Simulation summary

Within r2SCAN+rVV10, triclinic C14H9ClN2O2S (P-1) is found to have an energy offset between the first and second valence bands of 0.06 eV. Cd3In2Se3S3 (R3) was studied in r2SCAN+rVV10, where its energy offset between the first and second valence bands equals 0.00 eV. cubic rubidium lithium lutetium chloride Rb2LiLuCl6 (Fm-3m) was studied in r2SCAN+rVV10, where its energy offset between the first and second valence bands equals 0.00 eV. monoclinic potassium magnesium protactinium oxide K3Mg2PaO6 (C2/m) was studied in r²SCAN, where its energy offset between the first and second valence bands equals 0.22 eV. scheelite-type PbMoO4 was studied in r²SCAN, where its energy offset between the first and second valence bands equals 0.20 eV. Within r2SCAN+rVV10, triclinic C9H15NOS (P-1) is found to have an energy offset between the first and second valence bands of 0.08 eV. C11H12F2N4O3 (P21) was studied in r2SCAN+rVV10, where its energy offset between the first and second valence bands equals 0.02 eV. tetragonal Sr5PoSe4 (I4/m) was studied in r2SCAN+rVV10, where its energy offset between the first and second valence bands equals 0.00 eV. Within r²SCAN, CaCO3 (P-1) is found to have an energy offset between the first and second valence bands of 0.31 eV. Within r2SCAN+rVV10, monoclinic Ba2OAtF (C2/m) is found to have an energy offset between the first and second valence bands of 0.03 eV. C12H11ClN4O (P-1) was studied in r2SCAN+rVV10, where its energy offset between the first and second valence bands equals 0.12 eV. Within r²SCAN, GaOF (P21/c) is found to have an energy offset between the first and second valence bands of 0.00 eV.